DFT results

| Compound | Space group | Theory | Result |
|---|---|---|---|
| intermetallic BaCa2Sn | Cmcm, No. 63 | AM05 | cell volume V 616.0 Å³; number of formula units Z 4; volume per atom 38.50 Å³ |
| ZnGeN2 | P21/c | MACE-MPA-0 (machine-learned potential) | cell volume V (Z = 4) 199.0 Å³; volume per atom 12.44 Å³ |
| Nb5Te (niobium telluride) | Cmmm, No. 65 | r²SCAN | cell volume V 222.0 Å³; number of atoms in the cell 12; volume per atom 18.50 Å³ |
| L10 MnGa | - | PBE | cell volume V (2 atoms) 26.87 Å³; volume per atom 13.43 Å³ |
| TiB | Pnma | r²SCAN | cell volume V 84.72 Å³; number of atoms in the cell 8 |
| BaTiN2 | P4/nmm | r²SCAN | cell volume V 127.7 Å³; number of formula units Z 2; volume per atom 15.96 Å³ |
| SnSb2Te4 | R-3m | r2SCAN+rVV10 | cell volume V (hexagonal axes, 21 atoms) 685.9 Å³ |
| Cr3SnO8 (chromium tin oxide) | Pmmm, No. 47 | PBE | cell volume V 125.4 Å³; number of formula units Z 1 |
| CaMnTeO6 | P312, No. 149 | r2SCAN+U | cell volume V 111.7 Å³; number of atoms in the cell 9 |
| CdZn2Se3 (cadmium zinc selenide) | P3m1, No. 156 | B1WC | cell volume V 289.0 Å³; number of atoms in the cell 12 |
| Ga3Al2N3Bi2 | R3m, No. 160 | MACE-MPA-0 (machine-learned potential) | cell volume V (hexagonal axes) 554.7 Å³; number of formula units Z 3 |
| SrPbSn2O6 (strontium lead tin oxide) | Imm2, No. 44 | HSE06 | cell volume V 267.4 Å³; number of atoms in the cell 20; volume per atom 13.37 Å³ |
| Mg3TaO5 (magnesium tantalum oxide) | Cm, No. 8 | r²SCAN | cell volume V (Z = 16) 1554 Å³ |
| GeSi2 | P2/m, No. 10 | LDA | cell volume V 242.9 Å³; number of atoms in the cell 12; volume per atom 20.24 Å³ |
| BaLa2Ru | R3m | r²SCAN | cell volume V (hexagonal axes) 469.4 Å³; number of formula units Z 3 |
| Hf4N (hafnium nitride) | Pm-3m, No. 221 | PBEsol | cell volume V (Z = 1) 88.48 Å³ |